First-principles data

| Compound | Symmetry | Theory | Energy of mixing ΔE_mix (reference states: EuIr2Ge2 and SrIr2Ge2, both in space group I4/mmm) [meV/atom] | ν_H | Longitudinal wave speed c_L in a polycrystal [km/s] | Polycrystalline shear wave velocity [km/s] | Θ_D (elastic) [K] |
|---|---|---|---|---|---|---|---|
| SrEuIr4Ge4 | Cmmm | GGA-PBEsol | 4.201 | 0.243 | 4.381 | 2.554 | 320.6 |